Simulation summary

Formula & Space group & Case & Theory & Remark & Result & expt. \\
\hline
Zn3WN4 & Pmn21 & W vacancy & r²SCAN with HSE06 band edges & further charges may be stable & emission width at 300 K (hole capture at charge +1) 0.64 eV & - \\
BiLaCaSrO$_6$ & No. 7 & - & r2SCAN meta-GGA & - & electronic permittivity 4.16; ionic permittivity 15.0; refractive index 2.04; birefringence 0.036; reflectance below the gap 0.117; electronic polarisability 18.3 Å³ per formula unit & - \\
CaTiO$_3$ (calcium titanate) & No. 148 & - & r2SCAN meta-GGA & - & formation energy -3.40 eV per atom & CaTiO3 (Pnma): formation enthalpy = -1658.5 kJ/mol (298 K) \\
orthorhombic zinc silicon nitride & - & - & r2SCAN meta-GGA & - & band gap's slope at 300 K (by thermal expansion) -0.11 meV/K; band gap's zero point shift (by thermal expansion) -67 meV; band gap's shift at 300 K (by thermal expansion) -83 meV & - \\
AlGaZnF$_6$ & No. 149 & - & r2SCAN meta-GGA & - & electron Frohlich coupling 5.99; hole Frohlich coupling 9.62; mean longitudinal polar phonon 33 meV & - \\
YAl$_2$CNO & R-3m & - & DFT (PBEsol) & - & lowest optical phonon at the zone centre (negative if imaginary) 91.25 cm⁻¹ & - \\
RbLi2BiI6 & R-3 & - & HSE06 hybrid DFT & - & computed least direct gap 3.82 eV; computed band gap with spin-orbit coupling 2.55 eV; computed least direct gap with spin-orbit coupling 2.64 eV & - \\
CoPt6Ge & Fmmm & - & r2SCAN meta-GGA & - & states at Fermi level with spin-orbit coupling 0.68 per eV per atom & - \\
ZnPd$_5$As & No. 123 & - & r2SCAN meta-GGA & - & formation energy -0.43 eV per atom & - \\
AsCl$_5$ (arsenic pentachloride) & No. 12 & under 1.5 GPa pressure & PBEsol+D3(BJ)+SOC & - & computed band gap 1.21 eV & - \\
Rb2LiLuF6 & Fm-3m & - & r2SCAN meta-GGA & doubtful & hole mass (harmonic mean over directions) 7.710 m_e & - \\
Cu$_2$ThGe$_2$ & No. 139 & - & r2SCAN meta-GGA & - & resistivity times mean free path along worst axis 23.1 ×10⁻¹⁶ Ω m² & - \\